Calculated properties

ordered Mg₀.₁₂₅Zn₀.₈₇₅Se [No. 216] / r2SCAN / highest linear electro-optical (Pockels) coefficient 2.64 pm/V / largest product of the cubed refractive index and the Pockels coefficient 39.8 pm/V / max. EO figure of merit n³r/εr (εr parallel to the field) 4.35 pm/V / index of refraction (n) 2.471
ordered SnTe₀.₂₅S₀.₇₅ [No. 6] / r2SCAN and r2SCAN+rVV10 / highest linear electro-optical (Pockels) coefficient 11.7 pm/V / largest product of the cubed refractive index and the Pockels coefficient 637 pm/V / max. EO figure of merit n³r/εr (εr parallel to the field) 18.7 pm/V
Ag₂ZnSiO₄ [No. 82] / r2SCAN / highest linear electro-optical (Pockels) coefficient 6.13 pm/V / largest product of the cubed refractive index and the Pockels coefficient 51.6 pm/V / max. EO figure of merit n³r/εr (εr parallel to the field) 4.44 pm/V
MgHg₂CdTe₄ [No. 121] / r2SCAN and r2SCAN+rVV10 / highest linear electro-optical (Pockels) coefficient 13.5 pm/V / largest product of the cubed refractive index and the Pockels coefficient 357 pm/V / max. EO figure of merit n³r/εr (εr parallel to the field) 23.7 pm/V
Ag₂GeS₃ [No. 9] / r2SCAN / highest linear electro-optical (Pockels) coefficient 7.66 pm/V / largest product of the cubed refractive index and the Pockels coefficient 159 pm/V / max. EO figure of merit n³r/εr (εr parallel to the field) 15.4 pm/V
Sr₂SiSe₄ [No. 40] / r2SCAN and r2SCAN+rVV10 / highest linear electro-optical (Pockels) coefficient 2.57 pm/V / largest product of the cubed refractive index and the Pockels coefficient 29.3 pm/V / max. EO figure of merit n³r/εr (εr parallel to the field) 2.84 pm/V
Hf₃SiO₈ [No. 121] / r2SCAN / highest linear electro-optical (Pockels) coefficient 1.94 pm/V / largest product of the cubed refractive index and the Pockels coefficient 17.5 pm/V / max. EO figure of merit n³r/εr (εr parallel to the field) 0.89 pm/V
C₁₂H₆N₂O₄Pb [No. 31] / r2SCAN and r2SCAN+rVV10 / highest linear electro-optical (Pockels) coefficient 7.93 pm/V / largest product of the cubed refractive index and the Pockels coefficient 48.0 pm/V / max. EO figure of merit n³r/εr (εr parallel to the field) 7.37 pm/V
Zn₄B₆O₁₃ [No. 217] / r2SCAN / highest linear electro-optical (Pockels) coefficient 0.15 pm/V / largest product of the cubed refractive index and the Pockels coefficient 0.81 pm/V / max. EO figure of merit n³r/εr (εr parallel to the field) 0.11 pm/V / index of refraction (n) 1.764 [observed: refractive index 1.7464 (at 589 nm)]
NaCaIrH₆ [No. 216] / r2SCAN / highest linear electro-optical (Pockels) coefficient 3.80 pm/V / largest product of the cubed refractive index and the Pockels coefficient 26.6 pm/V / max. EO figure of merit n³r/εr (εr parallel to the field) 3.26 pm/V / index of refraction (n) 1.913
SrLaCoO4 [I4mm] / r2SCAN and r2SCAN+U / highest linear electro-optical (Pockels) coefficient 7.10 pm/V / largest product of the cubed refractive index and the Pockels coefficient 111 pm/V / max. EO figure of merit n³r/εr (εr parallel to the field) 7.20 pm/V
BaAsSe₂ [No. 5] / r2SCAN and r2SCAN+rVV10 / highest linear electro-optical (Pockels) coefficient 2.83 pm/V / largest product of the cubed refractive index and the Pockels coefficient 45.7 pm/V / max. EO figure of merit n³r/εr (εr parallel to the field) 3.35 pm/V